Compound	Space group	Theory	Remark	Total magnetic moment per formula unit [μB]
CoGa2	No. 70	DFT-r2SCAN	-	0.00
monoclinic GaTe	C2/m	r²SCAN+rVV10	-	0.00
Ac2Cu2O5	Ima2	r²SCAN+U	the magnetic order is undecided	1.00
AgTaSb2Te6	No. 11	r²SCAN+rVV10	the magnetic order is undecided	0.85